DFT results

Task: estimate the r²SCAN result for Pt₃Rh₂ in I4/mmm, #139.
Answer: net magnetisation 0.00 μB per formula unit

Q: What does r²SCAN give for U₃SbO₄ in P4/mmm, #123?
A: The net magnetisation is 7.00 μB per formula unit.

Q: What does mBEEF give for Pt₃Co₂ in I4/mmm, #139?
A: The net magnetisation is 5.15 μB per formula unit.

Task: estimate the r²SCAN result for rhombohedral GaLaO₃ in R-3c, #167.
Answer: net magnetisation 0.00 μB per formula unit

Q: What does r²SCAN+rVV10 give for Pt₅Te₆ in R-3m, #166?
A: The net magnetisation is 0.00 μB per formula unit.

Q: What does r²SCAN+U+rVV10 give for Cu₂Si₂O₅ in I2₁2₁2₁, #24?
A: The net magnetisation is 0.00 μB per formula unit.

Q: What does r²SCAN give for Ga₁₀ScLu₅O₂₄ in I4₁22, #98?
A: The net magnetisation is 0.00 μB per formula unit.

Task: estimate the r²SCAN result for Mg₂SrLi₂Si₂ in R-3m, #166.
Answer: net magnetisation 0.00 μB per formula unit

Q: What does r²SCANh give for Al₂Ag₂Se₃S in C2, #5?
A: The net magnetisation is 0.00 μB per formula unit.

Task: estimate the r²SCAN+U+rVV10 result for Fe₃(OH)₉·H₂O in R3, #146.
Answer: net magnetisation 1.67 μB per formula unit

Q: What does HSE give for Na₂Se₂O₇ in C2/c, #15?
A: The net magnetisation is 0.00 μB per formula unit.

Task: estimate the r²SCAN+U result for Cs2UIBr5 in I4mm.
Answer: net magnetisation 2.00 μB per formula unit

Q: What does HSE give for Pd₂Co₉Fe in P3m1, #156 (remark: another spin order may be lower)?
A: The net magnetisation is 22.11 μB per formula unit.

Q: What does r²SCAN+rVV10 give for Bi₂BrCl in C2/m, #12?
A: The net magnetisation is 0.00 μB per formula unit.

Q: What does GGA-PBEsol give for ZrZnGa2 in P4/mmm?
A: The net magnetisation is 0.00 μB per formula unit.

Task: estimate the r²SCAN+rVV10 result for Bi8Te3 in R-3m.
Answer: net magnetisation 0.00 μB per formula unit